Computed values

| Compound | Space group | Case | Method | Remark | Result | measured |
|---|---|---|---|---|---|---|
| trigonal SrMg$_{2}$N$_{2}$ | P$\bar{3}$m1, no. 164 | -0.8% isotropic strain within the (0001) plane | PBEsol on HSE06 bands + SOC | - | 300 K electron mobility averaged over x, y and z 192.6 cm2/V·s; 300 K electron mobility averaged within the strain plane 181.6 cm2/V·s; μ$_{e}$,⊥(300 K) along the strain-plane normal 214.7 cm2/V·s | - |
| zinc-blende BeSe | F-43m | -1.2% uniaxial strain along [110] | PBEsol on HSE06 bands + SOC | - | 300 K electron mobility averaged over x, y and z 594.5 cm2/V·s; electron mobility parallel to the applied stress at 300 K 519.3 cm2/V·s; average electron mobility perpendicular to the stress at 300 K 632.1 cm2/V·s; hole mobility at 300 K averaged over x, y and z 372.9 cm2/V·s; longitudinal hole mobility μ$_{h}$ (along the stress, T = 300 K) 622.9 cm2/V·s; mean hole mobility transverse to the applied stress at 300 K 247.9 cm2/V·s | - |
| BN | F-43m | +1% biaxial strain in the (111) plane | PBEsol on HSE06 bands + SOC | - | 300 K electron mobility averaged over x, y and z 977.7 cm2/V·s; 300 K electron mobility averaged within the strain plane 954.3 cm2/V·s; μ$_{e}$,⊥(300 K) along the strain-plane normal 1024 cm2/V·s; hole mobility at 300 K averaged over x, y and z 347.4 cm2/V·s; mean in-plane hole mobility at 300 K (plane of strain) 219.9 cm2/V·s; hole mobility perpendicular to the strained plane at 300 K 602.4 cm2/V·s | BN (cubic, F-43m): hole mobility 500 cm²/(V s) (5e+18 carriers per cm³, Hall mobility, p-type); unstrained BN (cubic, F-43m): electron mobility 200 cm²/(V s) (300 K) |
| GeSiC2 | P-4m2 | +0.5% uniaxial strain along [001] | PBEsol on HSE06 bands + SOC | doubtful | 300 K electron mobility averaged over x, y and z 1315 cm2/V·s; electron mobility parallel to the applied stress at 300 K 1962 cm2/V·s; average electron mobility perpendicular to the stress at 300 K 991.2 cm2/V·s; hole mobility at 300 K averaged over x, y and z 384.1 cm2/V·s; longitudinal hole mobility μ$_{h}$ (along the stress, T = 300 K) 378.1 cm2/V·s; mean hole mobility transverse to the applied stress at 300 K 387.1 cm2/V·s | - |
| rhombohedral TiSiC$_{2}$ | R3m, no. 160 | - | PBEsol on HSE06 bands + SOC | doubtful | 300 K electron mobility averaged over x, y and z 63.48 cm2/V·s; electron mobility (⊥ c, 300 K) 66.46 cm2/V·s; electron mobility μ$_{e}$ in the c direction at 300 K 57.50 cm2/V·s; electron mobility parallel to the applied stress at 300 K 66.46 cm2/V·s; average electron mobility perpendicular to the stress at 300 K 61.98 cm2/V·s | - |
| δ-HAlO$_{2}$ | Pmn2$_{1}$, no. 31 | +1.5% isotropic strain within the (001) plane | PBEsol on HSE06 bands + SOC | - | 300 K electron mobility averaged over x, y and z 216.5 cm2/V·s; 300 K electron mobility averaged within the strain plane 228.4 cm2/V·s; μ$_{e}$,⊥(300 K) along the strain-plane normal 192.5 cm2/V·s | - |
| tetragonal B$_{2}$AsSb | P$\bar{4}$m2, no. 115 | - | PBEsol on HSE06 bands + SOC | doubtful | 300 K electron mobility averaged over x, y and z 543.6 cm2/V·s; electron mobility (⊥ c, 300 K) 576.1 cm2/V·s; 300 K electron mobility averaged within the strain plane 527.4 cm2/V·s; μ$_{e}$,⊥(300 K) along the strain-plane normal 576.1 cm2/V·s; hole mobility at 300 K averaged over x, y and z 2778 cm2/V·s; mobility of holes parallel to the basal plane at T = 300 K 2756 cm2/V·s | - |
| tetragonal B$_{2}$NP | P$\bar{4}$m2, no. 115 | - | PBEsol on HSE06 bands + SOC | - | 300 K electron mobility averaged over x, y and z 420.9 cm2/V·s; electron mobility (⊥ c, 300 K) 596.2 cm2/V·s; electron mobility μ$_{e}$ in the c direction at 300 K 70.15 cm2/V·s; 300 K electron mobility averaged within the strain plane 596.2 cm2/V·s; μ$_{e}$,⊥(300 K) along the strain-plane normal 70.15 cm2/V·s; hole mobility at 300 K averaged over x, y and z 238.8 cm2/V·s | - |
| NaCl-type barium telluride | - | +0.75% uniaxial deformation along [110] | PBEsol on HSE06 bands + SOC | - | 300 K electron mobility averaged over x, y and z 55.99 cm2/V·s; electron mobility parallel to the applied stress at 300 K 56.09 cm2/V·s; average electron mobility perpendicular to the stress at 300 K 55.93 cm2/V·s; hole mobility at 300 K averaged over x, y and z 39.48 cm2/V·s; longitudinal hole mobility μ$_{h}$ (along the stress, T = 300 K) 37.69 cm2/V·s; mean hole mobility transverse to the applied stress at 300 K 40.38 cm2/V·s | - |
| PtS | P42/mmc | at 3 GPa | PBEsol on HSE06 bands + SOC | - | 300 K electron mobility averaged over x, y and z 370.2 cm2/V·s; electron mobility (⊥ c, 300 K) 245.9 cm2/V·s; electron mobility μ$_{e}$ in the c direction at 300 K 618.8 cm2/V·s | - |
| hexagonal CdH$_{2}$O$_{2}$ | - | - | PBEsol on HSE06 bands + SOC | - | 300 K electron mobility averaged over x, y and z 103.3 cm2/V·s; electron mobility (⊥ c, 300 K) 115.5 cm2/V·s; electron mobility μ$_{e}$ in the c direction at 300 K 79.02 cm2/V·s | - |
| zinc-blende GaSb | F-43m | - | PBEsol on HSE06 bands + SOC | - | 300 K electron mobility averaged over x, y and z 34160 cm2/V·s; hole mobility at 300 K averaged over x, y and z 932.5 cm2/V·s | electron mobility 0.5 m²/(V s) (300 K, pure), hole mobility 1400 cm²/(V s) (sphalerite, 298 K) |
| tetragonal AlB$_{2}$P$_{3}$ | I$\bar{4}$m2, no. 119 | - | PBEsol on HSE06 bands + SOC | - | 300 K electron mobility averaged over x, y and z 325.6 cm2/V·s; electron mobility (⊥ c, 300 K) 352.5 cm2/V·s; electron mobility μ$_{e}$ in the c direction at 300 K 271.8 cm2/V·s; hole mobility at 300 K averaged over x, y and z 553.9 cm2/V·s; mobility of holes parallel to the basal plane at T = 300 K 561.2 cm2/V·s; out-of-plane (c-axis) hole mobility at 300 K 539.2 cm2/V·s | - |
| sphalerite zinc telluride | - | -1.2% isotropic strain within the (001) plane | PBEsol on HSE06 bands + SOC | - | 300 K electron mobility averaged over x, y and z 1459 cm2/V·s; 300 K electron mobility averaged within the strain plane 1462 cm2/V·s; μ$_{e}$,⊥(300 K) along the strain-plane normal 1454 cm2/V·s; hole mobility at 300 K averaged over x, y and z 219.6 cm2/V·s; mean in-plane hole mobility at 300 K (plane of strain) 241.0 cm2/V·s; hole mobility perpendicular to the strained plane at 300 K 176.7 cm2/V·s | ZnTe (F-43m): hole mobility 0.01 m²/(V s) (300 K, p-type); unstrained ZnTe (sphalerite, F-43m): electron mobility 340 cm²/(V s) (298 K) |
| zinc-blende cadmium telluride | F$\bar{4}$3m, no. 216 | -3% uniaxial deformation along [001] | PBEsol on HSE06 bands + SOC | - | 300 K electron mobility averaged over x, y and z 1303 cm2/V·s; electron mobility parallel to the applied stress at 300 K 1314 cm2/V·s; average electron mobility perpendicular to the stress at 300 K 1298 cm2/V·s; hole mobility at 300 K averaged over x, y and z 141.6 cm2/V·s; longitudinal hole mobility μ$_{h}$ (along the stress, T = 300 K) 187.7 cm2/V·s; mean hole mobility transverse to the applied stress at 300 K 118.5 cm2/V·s | CdTe (F-43m): electron mobility 1050 cm²/(V s) (300 K, undoped); unstrained CdTe (zinc blende, F-43m): hole mobility 100 cm²/(V s) (approximate) |
| B3 aluminum antimonide | - | +1.5% isotropic strain within the (110) plane | PBEsol on HSE06 bands + SOC | - | 300 K electron mobility averaged over x, y and z 298.8 cm2/V·s; 300 K electron mobility averaged within the strain plane 336.6 cm2/V·s; μ$_{e}$,⊥(300 K) along the strain-plane normal 223.3 cm2/V·s; hole mobility at 300 K averaged over x, y and z 868.7 cm2/V·s; mean in-plane hole mobility at 300 K (plane of strain) 488.5 cm2/V·s; hole mobility perpendicular to the strained plane at 300 K 1629 cm2/V·s | unstrained AlSb (F-43m): electron mobility 200 cm²/(V s) (298 K), hole mobility 0.042 m²/(V s) (300 K, pure) |